Computed values

potassium terbium oxide (KTbO2) (No. 166) / r²SCAN (remark: 4f levels left out) / energy above the ground-state hull 0.0 meV per atom / density ρ 5.88 g/cm3 [lab value: density = 5.84 g/cm³ (α-NaFeO2 type, X-ray density)]
CoFeBrCl4 (No. 12) / r2SCAN+U+rVV10 / energy above the ground-state hull 109 meV per atom / density ρ 2.79 g/cm3
actinium chromium nitride (Ac3CrN5) (No. 140) / r²SCAN / energy above the ground-state hull 0.0 meV per atom / E_coh per atom 5.54 eV/atom / density ρ 9.13 g/cm3 / formation enthalpy with spin-orbit coupling -1.316 eV/atom
Tl2TaCl4F2 (No. 12) / r2SCAN+rVV10 / energy above the ground-state hull 21 meV per atom / E_coh per atom 4.17 eV/atom / density ρ 5.92 g/cm3 / formation enthalpy with spin-orbit coupling -1.899 eV/atom
RbTa3O6(SeO3)2 (No. 164) / r²SCAN / energy above the ground-state hull 0.0 meV per atom / E_coh per atom 5.85 eV/atom / density ρ 5.93 g/cm3 / formation enthalpy with spin-orbit coupling -2.309 eV/atom
Cs2SrI2Cl2 (No. 139) / r2SCAN+rVV10 / energy above the ground-state hull 22 meV per atom / E_coh per atom 3.55 eV/atom / density ρ 3.73 g/cm3 / formation enthalpy with spin-orbit coupling -2.256 eV/atom
intermetallic Hf2Pt2AlBi (No. 122) / r²SCAN / energy above the ground-state hull 0.0 meV per atom / E_coh per atom 5.96 eV/atom / density ρ 12.88 g/cm3 / formation enthalpy with spin-orbit coupling -0.944 eV/atom
La3InS6 (P21212) / r²SCAN / energy above the ground-state hull 0.0 meV per atom / E_coh per atom 5.29 eV/atom / density ρ 4.93 g/cm3 [lab value: density = 5.2 g/cm³ (La3InS6 type, single crystal, directly measured density)]
Na2RaCl4 (Cmcm) / r2SCAN+rVV10 / energy above the ground-state hull 52 meV per atom / E_coh per atom 3.76 eV/atom / density ρ 3.71 g/cm3 / formation enthalpy with spin-orbit coupling -2.447 eV/atom
K6Cl5F (No. 12) / r2SCAN+rVV10 / energy above the ground-state hull 30 meV per atom / E_coh per atom 3.45 eV/atom / density ρ 2.11 g/cm3
NaSnO(AsO4) (C2/c) / r²SCAN / energy above the ground-state hull 0.0 meV per atom / E_coh per atom 4.43 eV/atom / density ρ 4.83 g/cm3 / formation enthalpy with spin-orbit coupling -1.746 eV/atom
sodium barium uranium oxide (Na2BaU2O7) (No. 139) / r2SCAN+U / energy above the ground-state hull 4 meV per atom / density ρ 6.71 g/cm3